Within PBEsol, TiIrGeSi [Cmmm] (lattice parameters set to RuIrGeSi values) is found to have an average DOS within approximately ±0.2 eV of the Fermi level of 0.688 states/eV per atom.

Within rev-vdW-DF2, Ni3N [P6_322] is found to have an average DOS within approximately ±0.2 eV of the Fermi level of 0.604 states/eV per atom.

Within LDA, Cu3AsS4 [P-43m] (ε_biax = +2% in the (111) plane) is found to have an average DOS within approximately ±0.2 eV of the Fermi level of 0.376 states/eV per atom.

Ti2MoAlN2 [Imm2] was studied in MS0, where its average DOS within approximately ±0.2 eV of the Fermi level equals 0.626 states/eV per atom.